Calculated properties

## orthorhombic Al₂ZrZn₃Ir₆ [Immm]
PET-OMat-S (machine-learned potential) results
shear modulus (Hill average): 98.12 GPa
Young's modulus (Hill average): 254.4 GPa
highest zone-centre vibration of the computed cell: 312.0 cm⁻¹
energy of mixing from Ir2ZnAl and Ir2ZnZr in the Fm-3m structure: -11.59 meV/atom
Poisson's ratio (Hill average): 0.296
longitudinal speed of sound in a polycrystal: 4.882 km/s

## rhombohedral NbRuSrBaO₆ [R3̄m], SL with (m, n) = (2, 2)
SevenNet-l3i5 (machine-learned potential) results
shear modulus (Hill average): 68.27 GPa
Young's modulus (Hill average): 180.4 GPa
Poisson's ratio (Hill average): 0.321
longitudinal speed of sound in a polycrystal: 6.402 km/s
transverse speed of sound in a polycrystal: 3.285 km/s
elastic Debye temperature: 459.9 K

## orthorhombic CoIrRuNb [Pmmm]
MACE-MPA-0 (machine-learned potential) results
shear modulus (Hill average): 126.4 GPa
Young's modulus (Hill average): 329.6 GPa
Poisson's ratio (Hill average): 0.304
longitudinal speed of sound in a polycrystal: 5.858 km/s
transverse speed of sound in a polycrystal: 3.108 km/s
elastic Debye temperature: 427.8 K

## MnTiF6 [P-1]
MACE-MPA-0 (machine-learned potential) results
shear modulus (Hill average): 17.98 GPa
Young's modulus (Hill average): 45.30 GPa
Poisson's ratio (Hill average): 0.260
longitudinal speed of sound in a polycrystal: 4.473 km/s
transverse speed of sound in a polycrystal: 2.547 km/s
elastic Debye temperature: 332.9 K

## Tl2NiBr5 [I4mm]
SevenNet-l3i5 (machine-learned potential) results
remark: doubtful: it relaxed to a cell whose proportions differ from the given one's by over 8%
shear modulus (Hill average): 4.02 GPa
Young's modulus (Hill average): 10.92 GPa
elastic constant C11: 19.77 GPa
elastic constant C12: 9.38 GPa
elastic constant C13: 10.23 GPa
elastic constant C33: 16.53 GPa

## tetragonal GaPbTi₂Zr₂ [I4mm]
MACE-MPA-0 (machine-learned potential) results
shear modulus (Hill average): 43.61 GPa
Young's modulus (Hill average): 114.5 GPa
elastic constant C11: 124.4 GPa
elastic constant C12: 82.78 GPa
elastic constant C13: 83.72 GPa
elastic constant C33: 180.1 GPa

## monoclinic Li₂SiSe₃ [Cc]
PBEsol results
shear modulus (Hill average): 11.50 GPa
Young's modulus (Hill average): 30.63 GPa
Poisson's ratio (Hill average): 0.332
longitudinal speed of sound in a polycrystal: 3.649 km/s
transverse speed of sound in a polycrystal: 1.830 km/s

## Cd3Hg3Se5Te [C2/m]
MACE-MPA-0 (machine-learned potential) results
shear modulus (Hill average): 18.91 GPa
Young's modulus (Hill average): 49.11 GPa
Poisson's ratio (Hill average): 0.299
longitudinal speed of sound in a polycrystal: 2.867 km/s
transverse speed of sound in a polycrystal: 1.536 km/s
elastic Debye temperature: 174.1 K

## orthorhombic CuBaAs [Cmcm]
PET-MAD-S 1.6 (machine-learned potential) results
shear modulus (Hill average): 20.22 GPa
Young's modulus (Hill average): 52.35 GPa
Poisson's ratio (Hill average): 0.295
longitudinal speed of sound in a polycrystal: 3.645 km/s
transverse speed of sound in a polycrystal: 1.966 km/s
elastic Debye temperature: 212.2 K

## orthorhombic SnMg₂Rb₄Si [Amm2]
PBEsol results
shear modulus (Hill average): 7.14 GPa
Young's modulus (Hill average): 18.23 GPa
Poisson's ratio (Hill average): 0.276
longitudinal speed of sound in a polycrystal: 2.855 km/s
transverse speed of sound in a polycrystal: 1.587 km/s
elastic Debye temperature: 154.7 K

## Sr2CaSbBr2Cl [P4/mmm]
PET-OMAD-S (machine-learned potential) results
shear modulus (Hill average): 18.26 GPa
Young's modulus (Hill average): 45.79 GPa
elastic constant C11: 71.61 GPa
elastic constant C12: 9.55 GPa
elastic constant C13: 9.17 GPa
elastic constant C33: 80.68 GPa

## orthorhombic Ga₄PAs₂Bi [Amm2]
PBEsol results
shear modulus (Hill average): 34.27 GPa
Young's modulus (Hill average): 86.66 GPa
Poisson's ratio (Hill average): 0.264
longitudinal speed of sound in a polycrystal: 4.310 km/s
transverse speed of sound in a polycrystal: 2.439 km/s
elastic Debye temperature: 279.6 K